Within HSE06, a Ga(P) center in 3C-GaP is found to have a trap level Et − Ev (+/2+) of 0.20 eV, a trap depth Ec − Et (+/2+) of 2.07 eV, a trap level Et − Ev (0/+) of 0.53 eV, a trap depth Ec − Et (0/+) of 1.73 eV, a trap level Et − Ev (-/0) of 0.94 eV and a trap depth Ec − Et (-/0) of 1.32 eV.
Within r²SCAN with HSE06 band edges, a Li(Be) center in mercury beryllium sulfide (HgBeS2) (I-42d) (remark: further charges may be stable) is found to have a trap level Et − Ev (-/3+) of 0.35 eV and a trap depth Ec − Et (-/3+) of 2.15 eV.
Within HSE06, the (C(O)–Lu(Hf)) defect complex in m-HfO2 is found to have a trap level Et − Ev (2+/3+) of 2.63 eV, a trap depth Ec − Et (2+/3+) of 3.05 eV, a trap level Et − Ev (0/2+) of 3.14 eV, a trap depth Ec − Et (0/2+) of 2.55 eV, a trap level Et − Ev (3-/0) of 3.44 eV and a trap depth Ec − Et (3-/0) of 2.25 eV.
Within HSE06, a Ga(i) center in gallium aluminum antimonide (Ga4AlSb5) (R3m) (remark: further charges may be stable) is found to have a trap level Et − Ev (0/+) of 0.96 eV and a trap depth Ec − Et (0/+) of 0.00 eV.
Within HSE06, S vacancy in Bi4SeS5 (C2/m) (site 4i at 0.33 0 0.65) (remark: further charges may be stable) is found to have a trap level Et − Ev (+/2+) of 0.99 eV, a trap depth Ec − Et (+/2+) of 0.00 eV, a trap level Et − Ev (0/+) of 0.99 eV and a trap depth Ec − Et (0/+) of 0.00 eV.
Interstitial Y in Y4Zr3O12 (P-1) was studied in r²SCAN with HSE06 band edges (remark: further charges may be stable), where its trap level Et − Ev (2+/3+) equals 4.21 eV and its trap depth Ec − Et (2+/3+) equals 1.62 eV.
Within PBE0, the (Zn(Ga)–Zn(Ga)) defect complex in β-Ga2O3 is found to have a trap level Et − Ev (-/0) of 1.71 eV and a trap level Et − Ev (2-/-) of 2.09 eV.
Within r²SCAN with HSE06 band edges, Fe vacancy in marcasite FeS2 (Pnnm) (remark: further charges may be stable) is found to have a trap level Et − Ev (2-/-) of 1.15 eV and a trap depth Ec − Et (2-/-) of 1.08 eV.
A C(O) center in amorphous Hf2Si2N2O5 (mean of the individual site values) was studied in HSE06 (remark: this method failed its lab check in oxides; a learned potential made the glass), where its trap level Et − Ev (2-/0) equals 2.33 eV, its trap depth Ec − Et (2-/0) equals 2.06 eV, its trap level Et − Ev (-/2+) equals 2.04 eV, its trap depth Ec − Et (-/2+) equals 2.34 eV, its trap level Et − Ev (2-/+) equals 2.25 eV and its trap depth Ec − Et (2-/+) equals 2.14 eV.
Within r²SCAN+rVV10 with HSE06 band edges, an Al(Mg) center in magnesium mercury telluride (Mg3HgTe4) (P-43m) is found to have a trap level Et − Ev (0/+) of 1.96 eV and a trap depth Ec − Et (0/+) of 0.02 eV.
Within HSE06, a V(Zn) center in zinc telluride (ZnTe) (F-43m) is found to have a trap level Et − Ev (2-/-) of 0.61 eV and a trap depth Ec − Et (2-/-) of 1.71 eV.
A C(N) center in beta-Si3N4 (on the 2c lattice site with fractional coordinates 1/3, 2/3, 0.25) was studied in HSE06, where its trap level Et − Ev (0/+) equals 1.12 eV, its trap depth Ec − Et (0/+) equals 4.65 eV, its trap level Et − Ev (-/0) equals 2.51 eV and its trap depth Ec − Et (-/0) equals 3.26 eV.